With BEEF-vdW, we obtain for monoclinic MnPdTe₄ in P2/m, No. 10 a magnetic moment of 2.53 μB/formula unit.

Calculations on cubic K₂AgFeF₆ in Fm3̄m, No. 225 with DFT (PBEsol) (remark: other calculations of this phase find no net moment) yield a magnetic moment of 5.0 μB per formula unit.

Calculations on cubic Ba₆ZrO₈ in Fm3̄m, No. 225 with hybrid DFT (HSE06) yield a magnetic moment of 0.00 μB per formula unit.

With DFT (r2SCAN), we obtain for tetragonal Sc₃Mg₂Zr in P4/mmm, No. 123 a magnetic moment of 0.00 μB per formula unit.

Calculations on tetragonal NiPt₂In₆ in I4/mmm, No. 139 with DFT (r2SCAN) yield a magnetic moment of 0.00 μB/formula unit.

Calculations on rhombohedral YAlF₆ in R3̄m, No. 166 with DFT (r2SCAN) yield a net magnetic moment of 0.00 μB/formula unit.

With hybrid DFT (HSE06), we obtain for hexagonal Ce₂AuZnSi₂ in P6̄m2, No. 187 (remark: another spin order may be lower) a total spin moment per formula unit of 2.92 μB.

Calculations on MgCu2-type SmRu₂ with DFT (r2SCAN) (remark: 4f moments left out; the magnetic order is undecided) yield a total magnetic moment of 0.4 μB/formula unit.

Calculations on CoPt2Ni3 in P-3m1 with r2SCAN+rVV10 yield a total magnetic moment of 4.97 μB per formula unit.

With r2SCAN+rVV10, we obtain for Pd3Pb2Se2 in R-3m a net magnetic moment of 0.00 μB per formula unit.

Calculations on Cs2LiAlCl6 in P-3m1 with r2SCAN+rVV10 yield a net magnetic moment per formula unit of 0.00 μB.

With DFT (r2SCAN), we obtain for Tl4O(CO3) in C2/m a total spin moment of 0.00 μB/formula unit.

Calculations on TiV3O8 in Cc with r2SCAN+U yield a net magnetic moment of 3.0 μB per formula unit.

With DFT (r2SCAN), we obtain for Ti7TaC8 in Fm-3m a magnetic moment of 0.00 μB per formula unit.

Calculations on rhombohedral Ge₃Se₄ in R3̄m, No. 166 with optB86b-vdW yield a magnetic moment per formula unit of 0.00 μB.

Calculations on tetragonal Sc₂MnPt₉ in P4/mmm, No. 123 with DFT (r2SCAN) yield a total spin moment of 4.62 μB per formula unit.

Calculations on cubic Na₂LiCuF₆ in Fm3̄m, No. 225 with DFT (r2SCAN) yield a magnetic moment of 0.00 μB/formula unit.

Calculations on rhombohedral Zr₃Co₈Cu in R3m, No. 160 with DFT (r2SCAN) yield a net magnetic moment of 9.58 μB/formula unit.

With r2SCAN+U, we obtain for monoclinic Ca₄Fe₂O₇ in C2/m, No. 12 a total magnetic moment per formula unit of 0.00 μB.

Calculations on trigonal CdI in P3̄m1, No. 164 with r2SCAN+rVV10 yield a net magnetic moment per formula unit of 0.00 μB.

Calculations on Ba2Ti4O7N in I4/mmm with DFT (r2SCAN) yield a total spin moment per formula unit of 0.00 μB.

Calculations on trigonal MnGe₂I₆ in P3̄1m, No. 162 with r2SCAN+U+rVV10 yield a net moment per formula unit of 0.00 μB.

With PBE+U, we obtain for hexagonal Rb₃MgMn₂F₉ in P6₃/mmc, No. 194 a net moment per formula unit of 0.00 μB.

With HSE06+D3, we obtain for cubic Tl₂ZnS₄ in Fd3̄m, No. 227 a total magnetic moment per formula unit of 0.00 μB.

Calculations on tetragonal ScPtCu₂ in P4/mmm, No. 123 with DFT (r2SCAN) yield a total spin moment of 0.00 μB per formula unit.

With DFT (PBEsol), we obtain for orthorhombic CaCe₃Se₄ in Cmmm, No. 65 (remark: another spin order may be lower) a net magnetic moment per formula unit of 2.89 μB.

Calculations on Al4Si4C7 in R-3m with r2SCAN+rVV10 yield a total magnetic moment per formula unit of 0.00 μB.

With hybrid DFT (HSE06), we obtain for MgGeO3 in Pbca a magnetic moment of 0.00 μB per formula unit.

With DFT (r2SCAN), we obtain for rhombohedral PdCr₃S₆ in R3̄, No. 148 a magnetic moment per formula unit of 2.05 μB.

With DFT (PBE), we obtain for tetragonal PrPt₃Be in P4mm, No. 99 (remark: 4f moments left out) a magnetic moment of 0.00 μB/formula unit.

With DFT (r2SCAN), we obtain for monoclinic NbO(AsO₄) in Cc, No. 9 a total magnetic moment of 0.00 μB/formula unit.

With r2SCAN+rVV10, we obtain for orthorhombic SrRhBi₂ in Immm, No. 71 a magnetic moment of 0.00 μB/formula unit.